Computed values

Within r2SCANh, Ba2BiFeS5 [Pnma] is found to have a unit-cell volume (Z = 4) of 979.6 Å³. Within LDA, Ag2AlCa3 [P4/mmm] is found to have a unit-cell volume of 139.1 Å³, a number of atoms in the cell of 6 and a volume per atom of 23.19 Å³. Within r2SCAN, GaNiRh2 [P4/mmm] is found to have a unit-cell volume of 51.88 Å³ and a number of formula units Z of 1. Within SCAN, Tm2S3 [Ia-3] is found to have a unit-cell volume (80 atoms) of 1926 Å³. Within r2SCAN, C3Ge3Ti4V2 [C2/c] is found to have a unit-cell volume (48 atoms) of 609.1 Å³. Within MACE-MPA-0 (machine-learned potential), ilmenite-type sodium niobate is found to have a unit-cell volume (hexagonal axes, 30 atoms) of 405.7 Å³ and a volume per atom of 13.52 Å³. As8In2Pr9 [R-3m] was studied in r2SCAN+rVV10, where its unit-cell volume (hexagonal axes) equals 1603 Å³ and its number of atoms in the cell equals 57. CNTh [C2/m] was studied in MACE-MPA-0 (machine-learned potential) (remark: doubtful), where its unit-cell volume equals 206.8 Å³, its number of formula units Z equals 4 and its volume per atom equals 17.23 Å³. Cu4KP3 [R-3m] was studied in r2SCAN, where its unit-cell volume (hexagonal axes) equals 414.8 Å³ and its number of atoms in the cell equals 24. Within r2SCAN, AgAl4Ba2Pd3 [P-4m2] is found to have a unit-cell volume of 219.9 Å³, a number of atoms in the cell of 10 and a volume per atom of 21.99 Å³. Within LDA, As4FeW [P21/c] is found to have a unit-cell volume of 195.2 Å³ and a number of atoms in the cell of 12. Within SCAN+rVV10, Ag7Pb [Fm-3m] is found to have a unit-cell volume (Z = 4) of 579.5 Å³. half-Heusler MnPtSn [F-43m] was studied in MACE-MPA-0 (machine-learned potential), where its unit-cell volume equals 245.7 Å³, its number of formula units Z equals 4 and its volume per atom equals 20.47 Å³. Within r2SCAN, AgTi [P4/nmm] is found to have a unit-cell volume (4 atoms) of 67.41 Å³ and a volume per atom of 16.85 Å³. AuCu2Zn5 [I4/mmm] was studied in r2SCAN, where its unit-cell volume equals 218.8 Å³ and its number of formula units Z equals 2. Within PET-MAD-S 1.6 (machine-learned potential), CaPb2S4Sr [P2/m] is found to have a unit-cell volume of 209.8 Å³ and a number of atoms in the cell of 8.